We ran HSE12 on TiNb4 (R-3m, no. 166) and found that its frequency of the lowest Γ-point optical mode (negative values denote imaginary frequencies) is 80.96 cm⁻¹.
We ran r²SCAN+rVV10 on cubic GaAs (100) with a cubic LiCl (100) overlayer and found that its ideal work of separation (W_sep) is 0.227 J/m2, its shortest interatomic distance across the interface is 2.91 angstrom and its interfacial dipole energy is -0.616 eV.
When Mg2Ni3Rh (R-3m) is calculated with r²SCAN, the L* is 84, the a* coordinate in CIELAB color space is -1, the colour coordinate b* is 4 and the colour coordinate C* (CIELAB) is 4.
When In2AlGaSe6 (P1, no. 1) (uniaxially strained by +2.25% along [001]) is calculated with HSE06, the maximum first-shell bond length around selenium is 2.657 angstrom.
We ran r²SCAN on Sr2Pd3Ga4Ge (P-4m2) and found that its ωp is 4.41 eV, its r.m.s. Fermi speed is 5.55 ×10⁵ m/s, its ρ0λ product is 14.7 ×10⁻¹⁶ Ω m², its lowest plasma frequency ωp is 2.13 eV, its maximum plasma frequency is 5.19 eV and its product of bulk resistivity and mean free path (ρ0λ) along the optimal axis is 10.8 ×10⁻¹⁶ Ω m².
When the (10-10) surface of Ag2InGaO4 (P-3m1) is calculated with r²SCAN, the surface energy per unit area is 0.67 J/m2.
When Na2MnTiS4 (P2/m, no. 10) is calculated with r²SCAN, the closest Ti–S contact distance is 2.47 angstrom, the closest Mn–S contact distance is 2.50 angstrom and the closest Na–S contact distance is 2.77 angstrom.
When InSb3P2As2 (Cm, no. 8) (keeping the InGa3P2As2 lattice) is calculated with r²SCAN, the frequency of the lowest Γ-point optical mode (negative values denote imaginary frequencies) is 30.68 cm⁻¹.
When Ba2ZnAs2 (Ibam, no. 72) is calculated with r²SCAN, the ρ is 5.29 g/cm^3, the energy relative to competing phases is -64 meV per atom and the atomization energy per atom is 3.42 eV per atom.
When the (11-20) surface plane of hexagonal La(OH)3 (terminated by 2 H over O and O, from the bulk band edges) is calculated with HSE06, the surface ionization potential (IP) is 6.45 eV.
We ran r²SCAN+rVV10 on tetragonal ZnSnAs2 (101) with a tetragonal Sn (101) overlayer and found that its shortest interatomic distance across the interface is 2.69 angstrom and its interfacial dipole energy is -0.711 eV.
When Zn4P6N12S (I-43m, no. 217) is calculated with HSE06, the optical permittivity ε_opt is 4.05, the real part of the refractive index is 2.01, the optical birefringence is 0.000, the reflectivity below the band gap is 0.113 and the αel is 32.9 Å³ per formula unit.
We ran r²SCAN on NbPtGe (Pnma) and found that its E_form is -0.59 eV per atom.
We ran HSE06+SOC on holes in K2Cu2ThS4 (C2/m) and found that its maximum power factor divided by relaxation time at 300 K is 11 ×10¹⁰ W/(m K² s), its maximum power factor divided by relaxation time at 600 K is 18 ×10¹⁰ W/(m K² s) and its maximum power factor divided by relaxation time at 900 K is 23 ×10¹⁰ W/(m K² s).
We ran r²SCAN on the (103) surface plane of CsZn2Sb2 (I4/mmm, no. 139) and found that its surface energy per unit area is 0.31 J/m2.
We ran r²SCAN on Ti6NbIr5 (Immm) and found that its resistivity × MFP, worst axis is 23.2 ×10⁻¹⁶ Ω m².